DFT results

Task: estimate the r2SCAN+rVV10 result for perovskite CsCaH$_{3}$.
Answer: net magnetic moment 0.00 μB/formula unit

Q: What does r2SCAN+rVV10 give for HfSbPS6 (P21/c)?
A: The net magnetic moment is 0.00 μB/formula unit.

Task: estimate the r2SCAN result for NbReB (Pmma).
Answer: net magnetic moment 0.00 μB/formula unit

Task: estimate the LDA result for Cr$_{3}$SnO$_{8}$ (P2) (remark: another spin order may be lower).
Answer: net magnetic moment 6.0 μB/formula unit

Task: estimate the revTPSS result for Co$_{3}$Ni$_{4}$Sn$_{4}$ (P3m1).
Answer: net magnetic moment 0.35 μB/formula unit

Task: estimate the r2SCAN+rVV10 result for zinc blende InBi.
Answer: net magnetic moment 0.00 μB/formula unit

Q: What does r2SCAN give for LuMnSi (P4/nmm)?
A: The net magnetic moment is 0.00 μB/formula unit.

Task: estimate the r2SCAN result for Ca$_{2}$SnSiTe$_{6}$ (I$\bar{4}$2m).
Answer: net magnetic moment 0.00 μB/formula unit